Simulation summary

crystal, space group, theory, unit-cell volume [Å³], number of formula units Z, volume per atom [Å³]
Sc3TcC4, "Immm, No. 71", DFT (r2SCAN), 186.1, 2, 11.63